Computed values

DFT-r2SCAN predicts that Al$_2$Zn$_3$SeS$_5$ (R3) (remark: signs depend on the cell's orientation) has a Pockels tensor component r$_{51}$ (electronic part) of 0.58 pm/V, a Pockels tensor component r$_{13}$ (electronic part) of 0.59 pm/V, a Pockels tensor component r$_{11}$ (electronic part) of 0.32 pm/V, a Pockels tensor component r$_{33}$ (electronic part) of -0.45 pm/V, a Pockels tensor component r$_{41}$ (electronic part) of 0.00 pm/V and a Pockels tensor component r$_{22}$ (electronic part) of 0.01 pm/V.
r²SCAN and r²SCAN+rVV10 predicts that Al$_2$GeTe (I$\bar{4}$2d) (remark: signs depend on the cell's orientation) has a Pockels tensor component r$_{63}$ (electronic part) of 2.80 pm/V and a Pockels tensor component r$_{41}$ (electronic part) of 2.85 pm/V.
DFT-r2SCAN gives B$_2$AsP (I$\bar{4}$2d) (remark: signs depend on the cell's orientation) a Pockels tensor component r$_{63}$ (electronic part) of -0.60 pm/V and a Pockels tensor component r$_{41}$ (electronic part) of -0.60 pm/V.
DFT-r2SCAN gives ZrZnCu$_2$S$_4$ (I$\bar{4}$2m) (remark: signs depend on the cell's orientation) a Pockels tensor component r$_{41}$ (electronic part) of -2.27 pm/V and a Pockels tensor component r$_{63}$ (electronic part) of -2.44 pm/V.
r²SCAN and r²SCAN+rVV10 gives YCaAsSe (R3m) (remark: signs depend on the cell's orientation) a Pockels tensor component r$_{22}$ (electronic part) of -1.27 pm/V, a Pockels tensor component r$_{13}$ (electronic part) of 0.45 pm/V, a Pockels tensor component r$_{33}$ (electronic part) of -0.09 pm/V and a Pockels tensor component r$_{51}$ (electronic part) of 0.52 pm/V.
DFT-r2SCAN gives t-Na$_3$PS$_4$ (remark: signs depend on the cell's orientation) a Pockels tensor component r$_{63}$ (electronic part) of 2.44 pm/V and a Pockels tensor component r$_{41}$ (electronic part) of 2.47 pm/V.
DFT-r2SCAN gives Pb$_3$Na$_6$P$_4$S$_{16}$ (R3m) (remark: signs depend on the cell's orientation) a Pockels tensor component r$_{33}$ (electronic part) of 2.20 pm/V, a Pockels tensor component r$_{22}$ (electronic part) of 2.43 pm/V, a Pockels tensor component r$_{13}$ (electronic part) of 0.85 pm/V and a Pockels tensor component r$_{51}$ (electronic part) of 0.94 pm/V.
DFT-r2SCAN predicts that Be$_2$Y$_2$SiO$_7$ (P$\bar{4}$2$_1$m) (remark: signs depend on the cell's orientation) has a Pockels tensor component r$_{41}$ (electronic part) of -0.16 pm/V and a Pockels tensor component r$_{63}$ (electronic part) of -0.16 pm/V.
DFT-r2SCAN gives YCa$_2$SbO$_6$ (Pc) (remark: signs depend on the cell's orientation) a Pockels tensor component r$_{23}$ (electronic part) of -0.34 pm/V, a Pockels tensor component r$_{11}$ (electronic part) of -0.35 pm/V, a Pockels tensor component r$_{13}$ (electronic part) of 0.25 pm/V, a Pockels tensor component r$_{21}$ (electronic part) of 0.19 pm/V, a Pockels tensor component r$_{42}$ (electronic part) of -0.35 pm/V and a Pockels tensor component r$_{31}$ (electronic part) of 0.15 pm/V.
DFT-r2SCAN predicts that GaAlP$_2$O$_8$ (C2) (remark: signs depend on the cell's orientation) has a Pockels tensor component r$_{61}$ (electronic part) of 0.29 pm/V, a Pockels tensor component r$_{32}$ (electronic part) of -0.13 pm/V, a Pockels tensor component r$_{63}$ (electronic part) of 0.19 pm/V, a Pockels tensor component r$_{12}$ (electronic part) of 0.29 pm/V, a Pockels tensor component r$_{41}$ (electronic part) of 0.19 pm/V and a Pockels tensor component r$_{43}$ (electronic part) of -0.13 pm/V.
r²SCAN and r²SCAN+rVV10 gives Cd4ZnSe5 (R3m) (remark: signs depend on the cell's orientation) a Pockels tensor component r$_{33}$ (electronic part) of -4.00 pm/V, a Pockels tensor component r$_{22}$ (electronic part) of 2.27 pm/V, a Pockels tensor component r$_{51}$ (electronic part) of 1.44 pm/V and a Pockels tensor component r$_{13}$ (electronic part) of 1.45 pm/V.
DFT-r2SCAN predicts that SrGe3S4 (Pm) (remark: signs depend on the cell's orientation) has a Pockels tensor component r$_{33}$ (electronic part) of 1.34 pm/V, a Pockels tensor component r$_{62}$ (electronic part) of 0.40 pm/V, a Pockels tensor component r$_{23}$ (electronic part) of 0.27 pm/V, a Pockels tensor component r$_{53}$ (electronic part) of -0.19 pm/V, a Pockels tensor component r$_{31}$ (electronic part) of -0.17 pm/V and a Pockels tensor component r$_{51}$ (electronic part) of -0.22 pm/V.
DFT-r2SCAN predicts that ZnSe (R3m) (remark: signs depend on the cell's orientation) has a Pockels tensor component r$_{33}$ (electronic part) of -2.47 pm/V, a Pockels tensor component r$_{13}$ (electronic part) of 1.06 pm/V, a Pockels tensor component r$_{51}$ (electronic part) of 1.05 pm/V and a Pockels tensor component r$_{22}$ (electronic part) of -0.37 pm/V.
r²SCAN and r²SCAN+rVV10 predicts that W2TeSe3 (P3m1) (remark: signs depend on the cell's orientation) has a Pockels tensor component r$_{33}$ (electronic part) of -2.18 pm/V, a Pockels tensor component r$_{51}$ (electronic part) of -0.19 pm/V, a Pockels tensor component r$_{22}$ (electronic part) of 0.23 pm/V and a Pockels tensor component r$_{13}$ (electronic part) of -0.08 pm/V.
r²SCAN and r²SCAN+rVV10 predicts that ε-InSe (P-6m2) (remark: signs depend on the cell's orientation) has a Pockels tensor component r$_{22}$ (electronic part) of 2.89 pm/V.
r²SCAN and r²SCAN+rVV10 predicts that InSbSe (Cm) (remark: signs depend on the cell's orientation) has a Pockels tensor component r$_{33}$ (electronic part) of -4.46 pm/V, a Pockels tensor component r$_{51}$ (electronic part) of -1.56 pm/V, a Pockels tensor component r$_{42}$ (electronic part) of -0.38 pm/V, a Pockels tensor component r$_{21}$ (electronic part) of 0.01 pm/V, a Pockels tensor component r$_{13}$ (electronic part) of -1.31 pm/V and a Pockels tensor component r$_{23}$ (electronic part) of -0.31 pm/V.